Formula & Space group & Functional & Result \\
\hline
monoclinic RbSbO$_{2}$ & C2/c, monoclinic & r²SCAN & cell volume V (Z = 4) 336.7 Å³ \\
tetragonal Ba-Y-Bi compound BaYBi & I4/mmm, tetragonal & r²SCAN & cell volume V 455.1 Å³; number of atoms in the cell 12 \\